Calculated properties

Mg(XeF2)2(AsF6)2 (space group Pbam, no. 55); r²SCAN+rVV10; isochoric molar heat capacity at 50 K: 124 J/(mol K); isochoric molar heat capacity at 100 K: 218 J/(mol K); isochoric molar heat capacity at 200 K: 346 J/(mol K); isochoric molar heat capacity at 298 K: 418 J/(mol K); isochoric molar heat capacity at 600 K: 491 J/(mol K); isochoric molar heat capacity at 1000 K: 510 J/(mol K)
Ga4As3P (space group Cm); PET-OMAD-S (machine-learned potential); average linear CTE at 300 K: 5.647 ppm/°C; Grüneisen constant γ at 300 K: 0.654; heat capacity Cp at 300 K: 184.80 J/(mol K); entropy at 298.15 K: 258.88 J/(mol K)
magnesium oxide (MgO) (space group P63/mmc, no. 194); r²SCAN; isochoric molar heat capacity at 50 K: 1.0 J/(mol K); isochoric molar heat capacity at 100 K: 8.2 J/(mol K); isochoric molar heat capacity at 200 K: 26.8 J/(mol K); isochoric molar heat capacity at 298 K: 36.8 J/(mol K); isochoric molar heat capacity at 600 K: 46.0 J/(mol K); isochoric molar heat capacity at 1000 K: 48.4 J/(mol K) [measured: MgO (periclase, Fm-3m): heat capacity = 37.15 J/(mol K) (298 K)]
LN-type zinc metatitanate (ZnTiO3); r²SCAN; 300 K volume: 10.37 Å^3/atom; crystal density (300 K): 5.17 g cm⁻³; static-lattice bulk modulus: 192 GPa; bulk modulus (0 K): 186 GPa; bulk modulus (300 K): 182 GPa; isobaric heat capacity at 300 K: 98.0 J/(mol K) [measured: ZnTiO3 (R-3): density = 5.16 g/cm³]